Simulation summary

When Gd$_{2}$BiO$_{2}$ (001) [I4/mmm]/CaS (100) [Fm$\bar{3}$m] is calculated with r²SCAN+rVV10 with HSE06 band edges (remark: this method failed a lab check: a barrier's change between two metals on one substrate; 4f levels left out), the electron barrier is 0.228 eV and the hole barrier is 3.17 eV. We ran DFT-r2SCAN on CdHg$_{3}$Zn$_{2}$S$_{6}$ [P3m1] and found that its lattice constant a is 4.037 Å, its lattice constant c is 20.10 Å, its density is 6.071 g/cm³ and its mean distance to the nearest neighbour is 2.440 Å. When Zr$_{4}$GaN$_{2}$S [P$\bar{6}$m2] is calculated with DFT-r2SCAN, the resistivity at 300 K is 37 μΩ cm. When PbCeAg$_{2}$Cl$_{8}$ [P2/m] is calculated with r²SCAN+rVV10, the energy above hull is 53 meV/atom, the cohesive energy is 3.52 eV/atom, the density is 4.28 g/cm³ and the formation energy with spin-orbit coupling is -1.476 eV/atom. We ran HSE06 + spin-orbit coupling on Ag3AsO4 [R3c] and found that its undoped Seebeck coefficient (a, 900 K) is -653 μV/K and its undoped Seebeck coefficient (c, 900 K) is -676 μV/K. We ran DFT-r2SCAN on Mg5SSeTe3 [R3m] (-2.4% uniaxial strain along [1-100]) and found that its hole mass (harmonic mean over directions) is 0.538 m_e, its energy relative to the unstrained cell is 2.365 meV/atom and its uniaxial stress, positive in tension is -1.024 GPa. When MgGa$_{6}$Al$_{3}$ [P2$_{1}$/m] is calculated with DFT-r2SCAN, the elastic constant (C46) is 1.1 GPa. We ran r²SCAN+rVV10 on Ba2PdZrSe5 [Cmc21] and found that its volume is 27 Å³ per atom. We ran WC on Bi$_{3}$SbAsSe$_{2}$ [P$\bar{1}$] and found that its density of states within about 0.4 eV of the Fermi level is 0.330 states/eV per atom. We ran r²SCAN+rVV10 on Sn$_{2}$As$_{2}$Se$_{5}$ [P$\bar{3}$m1] and found that its electron mass (in the ab plane) is 0.20 m_e and its electron mass (along c) is 0.95 m_e. We ran DFT-r2SCAN on a neutral Nb vacancy in Ta4NbC4 [I4/m] (Nb-rich) and found that its unrelaxed formation energy is 3.40 eV and its change of net moment is 0.0 μB. When Y$_{4}$AuBiSe$_{2}$ [P2/m] is calculated with r²SCAN+rVV10, the unscreened plasma energy of free electrons is 2.75 eV, the least unscreened plasma energy over polarisations is 2.34 eV, the lowest plasmon is 15.13 eV, the sunlight absorbed by an opaque piece is 57 %, the daylight through a 10 nm film is 48 % and the width of hyperbolic range is 0.00 eV.